r2SCAN+rVV10 predicts that CaLa2Te4 (space group P2/m, no. 10) has a mean Bader basin volume (Ca) of 15.1 Å³, a mean Bader basin volume (La) of 23.5 Å³ and a mean Bader basin volume (Te) of 50.1 Å³.

r²SCAN predicts that Ag3Ga2Sc4 (space group C2/m, no. 12) has a mean Bader basin volume (Sc) of 12.5 Å³, a mean Bader basin volume (Ag) of 24.1 Å³ and a mean Bader basin volume (Ga) of 25.3 Å³.

r²SCAN gives BiNiSb (space group Pmn2_1, no. 31) a mean Bader basin volume (Ni) of 14.5 Å³, a mean Bader basin volume (Bi) of 27.0 Å³ and a mean Bader basin volume (Sb) of 26.0 Å³.

r2SCAN+rVV10 predicts that As2InK3 (space group Ibam, no. 72) has a mean Bader basin volume (K) of 25.2 Å³, a mean Bader basin volume (In) of 22.6 Å³ and a mean Bader basin volume (As) of 49.7 Å³.

r²SCAN predicts that V12Au3Si (space group Pmmm) has a mean Bader basin volume (V) of 11.6 Å³, a mean Bader basin volume (Au) of 22.5 Å³ and a mean Bader basin volume (Si) of 18.3 Å³.

r²SCAN gives GaNbTi (space group P6_3/mmc, no. 194) a mean Bader basin volume (Ti) of 11.2 Å³, a mean Bader basin volume (Nb) of 17.9 Å³ and a mean Bader basin volume (Ga) of 19.6 Å³.

r2SCAN+rVV10 gives C9H13N3OSSn (space group P2_1, no. 4) a mean Bader basin volume (N) of 17.3 Å³, a mean Bader basin volume (H) of 7.2 Å³, a mean Bader basin volume (Sn) of 16.7 Å³, a mean Bader basin volume (C) of 11.0 Å³, a mean Bader basin volume (O) of 15.9 Å³ and a mean Bader basin volume (S) of 26.5 Å³.

r²SCAN predicts that Cu4La7O24Sn4Sr (space group Pm, no. 6) has a mean Bader basin volume (Sr) of 16.1 Å³, a mean Bader basin volume (La) of 17.7 Å³, a mean Bader basin volume (Cu) of 8.5 Å³, a mean Bader basin volume (Sn) of 9.7 Å³ and a mean Bader basin volume (O) of 12.6 Å³.